## HfIr3B4 (space group P63/m)
r²SCAN results
reflectance (λ = 450 nm): 45 %
reflectance (λ = 550 nm): 46 %
reflectance (λ = 633 nm): 47 %
reflectance (λ = 650 nm): 46 %

## Mg2Au5Ge (space group Cmmm, orthorhombic)
r²SCAN results
reflectance (λ = 450 nm): 72 %
reflectance (λ = 550 nm): 75 %
reflectance (λ = 633 nm): 79 %
reflectance (λ = 650 nm): 79 %

## InGaBi (space group P21/m, monoclinic)
r2SCAN+rVV10 results
reflectance (λ = 450 nm): 83 %
reflectance (λ = 550 nm): 82 %
reflectance (λ = 633 nm): 80 %
reflectance (λ = 650 nm): 81 %

## YAg2Zn5 (space group Immm, orthorhombic)
r²SCAN results
reflectance (λ = 450 nm): 54 %
reflectance (λ = 550 nm): 66 %
reflectance (λ = 633 nm): 69 %
reflectance (λ = 650 nm): 70 %

## SnTaTe2 (space group P63/mmc, hexagonal)
r2SCAN+rVV10 results
reflectance (λ = 450 nm): 40 %
reflectance (λ = 550 nm): 39 %
reflectance (λ = 633 nm): 46 %
reflectance (λ = 650 nm): 47 %

## La2CuIn7 (space group P4mm, tetragonal)
r²SCAN results
reflectance (λ = 450 nm): 64 %
reflectance (λ = 550 nm): 62 %
reflectance (λ = 633 nm): 62 %
reflectance (λ = 650 nm): 62 %

## Sr5YSe6 (space group C2/m)
r2SCAN+rVV10 results
reflectance (λ = 450 nm): 15 %
reflectance (λ = 550 nm): 12 %
reflectance (λ = 633 nm): 10 %
reflectance (λ = 650 nm): 9 %

## AgSe2 (space group Pa-3, cubic)
r²SCAN results
reflectance (λ = 450 nm): 26 %
reflectance (λ = 550 nm): 21 %
reflectance (λ = 633 nm): 13 %
reflectance (λ = 650 nm): 11 %

## Sr2AuGa3Ge4 (space group P-4m2)
r²SCAN results
reflectance (λ = 450 nm): 55 %
reflectance (λ = 550 nm): 55 %
reflectance (λ = 633 nm): 55 %
reflectance (λ = 650 nm): 55 %

## Ti3Nb2Ga2 (space group R-3m)
r²SCAN results
reflectance (λ = 450 nm): 52 %
reflectance (λ = 550 nm): 58 %
reflectance (λ = 633 nm): 57 %
reflectance (λ = 650 nm): 58 %

## ZrTiRh (space group P4/nmm, tetragonal)
r²SCAN results
reflectance (λ = 450 nm): 51 %
reflectance (λ = 550 nm): 62 %
reflectance (λ = 633 nm): 63 %
reflectance (λ = 650 nm): 62 %

## Zr2RhAu (space group P4/mmm, tetragonal)
r²SCAN results
reflectance (λ = 450 nm): 35 %
reflectance (λ = 550 nm): 52 %
reflectance (λ = 633 nm): 65 %
reflectance (λ = 650 nm): 68 %

## SrYPd4In2 (space group P-6m2, hexagonal)
r²SCAN results
reflectance (λ = 450 nm): 40 %
reflectance (λ = 550 nm): 45 %
reflectance (λ = 633 nm): 61 %
reflectance (λ = 650 nm): 64 %

## Sc2Pt4GaGe (space group Amm2, orthorhombic)
r²SCAN results
reflectance (λ = 450 nm): 47 %
reflectance (λ = 550 nm): 50 %
reflectance (λ = 633 nm): 51 %
reflectance (λ = 650 nm): 51 %

## ZrNiIn (space group P-62m, hexagonal)
r²SCAN results
reflectance (λ = 450 nm): 54 %
reflectance (λ = 550 nm): 57 %
reflectance (λ = 633 nm): 58 %
reflectance (λ = 650 nm): 58 %

## Ca2Pd5Zn2Sb (space group P4/mbm)
r²SCAN results
reflectance (λ = 450 nm): 55 %
reflectance (λ = 550 nm): 53 %
reflectance (λ = 633 nm): 61 %
reflectance (λ = 650 nm): 62 %